We ran r2SCAN+rVV10 on Rb2Pu2SnSe6 (space group #12) and found that its mean Bader charge (Rb) is 0.81 e, its mean Bader charge (Pu) is 1.75 e, its mean Bader charge (Sn) is 1.37 e and its mean Bader charge (Se) is -1.08 e.